Within r2SCAN+rVV10 with HSE06 band edges, I-42m Cu2ZnGeSe4(101) on P63mc CdBr2(0001) [4H polytype] is found to have a valence offset (film less substrate) of 2.04 eV and a conduction offset (film less substrate) of -1.06 eV. Ta2AlC MAX phase [P63/mmc] was studied in GGA-PBEsol, where its formation energy equals -0.58 eV/atom. A sheet of TiBr2 [C2/m] (3 layers) was studied in rev-vdW-DF2, where its surface ionization energy equals 4.51 eV. Within r2SCAN+rVV10, frolovite (Ca[B(OH)4]2) is found to have a volume of 7.4 Å³/atom.